First-principles data

* N6Sc5Y (C2/m, no. 12): HSE06 + SOC undoped thermopower at 600 K with ∇T along the direction of best electrical conduction -284 μV K⁻¹, undoped thermopower at 900 K with ∇T along the direction of best electrical conduction -193 μV K⁻¹, Seebeck coefficient S of the undoped material at 600 K along the axis of second-highest conductivity -281 μV K⁻¹, Seebeck coefficient S of the undoped material at 900 K along the axis of second-highest conductivity -187 μV K⁻¹, intrinsic Seebeck coefficient along the least conductive principal axis at 600 K -238 μV K⁻¹, intrinsic Seebeck coefficient along the least conductive principal axis at 900 K -170 μV K⁻¹
* Rb6AlSb3 (P21/m): r2SCAN + SOC (remark: The undoped crystal's own electrons and holes change the coefficient by 10 μV/K or more up to 10¹⁸ per cm³ at 600 K and up to 10¹⁹ at 900 K, and the second set's often at heavier doping and lower temperature too. Those values, of which some even have their sign reversed, hang on the gap, and on giving electrons and holes the same relaxation time. r2SCAN usually makes a gap too narrow. HSE06 gives these bands a gap of 0.89 eV) S (undoped, 600 K) -534 μV K⁻¹, S (undoped, 900 K) -401 μV K⁻¹
* As4CdIn2Sn (I-42m, no. 121): r2SCAN + SOC (remark: The undoped crystal's own electrons and holes change the coefficient by 10 μV/K or more up to 10¹⁹ per cm³ at 300 K, up to 10¹⁹ at 600 K and up to 10²⁰ at 900 K, and the second set's often at heavier doping and lower temperature too. Those values, of which some even have their sign reversed, hang on the gap, and on giving electrons and holes the same relaxation time. r2SCAN usually makes a gap too narrow. HSE06 gives these bands a gap of 0.30 eV) intrinsic Seebeck coefficient along the a axis at 300 K -74 μV K⁻¹, intrinsic Seebeck coefficient along the a axis at 600 K -69 μV K⁻¹, intrinsic Seebeck coefficient along the a axis at 900 K -63 μV K⁻¹, c-axis Seebeck coefficient α_c (undoped, T = 300 K) -78 μV K⁻¹, c-axis Seebeck coefficient α_c (undoped, T = 600 K) -67 μV K⁻¹, c-axis Seebeck coefficient α_c (undoped, T = 900 K) -61 μV K⁻¹
* Ca3F2Sn (Cmcm, no. 63): HSE06 + SOC S (undoped, 900 K) -522 μV K⁻¹
* rock-salt SnSe (Fm-3m): HSE06 + SOC S (undoped, 300 K) -71 μV K⁻¹, S (undoped, 600 K) -36 μV K⁻¹, S (undoped, 900 K) -14 μV K⁻¹
* Ca2CuP3Zn2 (P63/mmc, no. 194): HSE06 + SOC intrinsic Seebeck coefficient along the a axis at 600 K 243 μV K⁻¹, intrinsic Seebeck coefficient along the a axis at 900 K 159 μV K⁻¹
* TcP3 (Pnma): r2SCAN + SOC (remark: The undoped crystal's own electrons and holes change the coefficient by 10 μV/K or more up to 10¹⁹ per cm³ at 600 K and up to 10²⁰ at 900 K, and the second set's often at heavier doping and lower temperature too. Those values, of which some even have their sign reversed, hang on the gap, and on giving electrons and holes the same relaxation time. r2SCAN usually makes a gap too narrow. HSE06 gives these bands a gap of 0.90 eV) intrinsic Seebeck coefficient along the a axis at 300 K 83 μV K⁻¹, intrinsic Seebeck coefficient along the a axis at 900 K 22 μV K⁻¹, Seebeck coefficient along b at zero doping and T = 300 K -285 μV K⁻¹, Seebeck coefficient along b at zero doping and T = 600 K -200 μV K⁻¹, Seebeck coefficient along b at zero doping and T = 900 K -160 μV K⁻¹
* La2AgP2O (C2/m): HSE06 + SOC S (undoped, 300 K) -129 μV K⁻¹, S (undoped, 600 K) -18 μV K⁻¹, S (undoped, 900 K) 11 μV K⁻¹